W₂TaSi₃ in Cm | PET-OMAD-S (machine-learned potential) | unit cell volume (Z = 2) 176.0 Å³
W4VC5 in P-6m2 | PET-OMat-S (machine-learned potential) | unit cell volume (Z = 1) 103.3 Å³
AuGaSSe in Cm | PBE+D3(BJ) | unit cell volume 170.9 Å³ | number of atoms in the cell 8 | volume per atom 21.37 Å³
Zn₂Cd₃SeS₄ in Cm | optPBE-vdW | unit cell volume 490.9 Å³ | number of formula units Z 2
BaAgBi in P4/nmm | r2SCAN+rVV10 | unit cell volume (Z = 2) 194.6 Å³
Mg₅S₂Se₂Te in R3m | TM | unit cell volume (hexagonal axes) 771.0 Å³ | number of formula units Z 3 | volume per atom 25.70 Å³
Cs₄Au₂PBi in Amm2 | HSE06 | unit cell volume (16 atoms) 650.7 Å³
AlB₄N₅ in Imm2 | PBEsol | unit cell volume 133.7 Å³ | number of formula units Z 2
InSb in R-3m | PBEsol (remark: doubtful: the k-mesh, or the interpolation on it, may be too coarse) | unit cell volume (hexagonal axes) 156.9 Å³ | number of formula units Z 3
RhV₂S₄ in C2/m | r2SCAN+rVV10 | unit cell volume 221.1 Å³ | number of formula units Z 2
HfSn₂SiO₈ in Pmmn | PBEsol | unit cell volume (24 atoms) 265.9 Å³ | volume per atom 11.08 Å³
Ba₁₆BeV₇F₄₈ in P-1 | r2SCAN+U | unit cell volume 1223 Å³ | number of formula units Z 1
MgPd₃Ni₂ in P-3m1 | PET-OMat-S (machine-learned potential) | unit cell volume 83.63 Å³ | number of formula units Z 1
Ba₂IrCoCd₄ in Amm2 | SevenNet-l3i5 (machine-learned potential) | unit cell volume (16 atoms) 428.1 Å³ | volume per atom 26.76 Å³
Cs2KZrOF5 in I4mm | LDA | unit cell volume (Z = 2) 368.0 Å³
RbSnBr₃ in Pnma | HSE06+D3 | unit cell volume 705.8 Å³ | number of atoms in the cell 20 | volume per atom 35.29 Å³
K₃Cu₃P₂ in R-3m | PBE | unit cell volume (hexagonal axes) 575.0 Å³ | number of formula units Z 3
Au₄Sn₃Sb in Pmm2 | MS0 | unit cell volume (Z = 1) 170.8 Å³
wurtzite InN | PBEsol | unit cell volume 62.00 Å³ | number of atoms in the cell 4
Rb₃OsH₇ in P4₂/mnm | r2SCAN | unit cell volume (44 atoms) 759.0 Å³ | volume per atom 17.25 Å³
As in P-3m1 | HSE06+D3(BJ) | unit cell volume 44.93 Å³ | number of atoms in the cell 2 | volume per atom 22.46 Å³
rock-salt CsH in Fm-3m | optB86b-vdW | unit cell volume 248.5 Å³ | number of atoms in the cell 8
PbGe₄S₅ in P3m1 | vdW-DF3-opt2 | unit cell volume 217.7 Å³ | number of atoms in the cell 10
Zr₂SiN₃ in P-3m1 | MACE-MPA-0 (machine-learned potential) | unit cell volume (6 atoms) 65.55 Å³ | volume per atom 10.92 Å³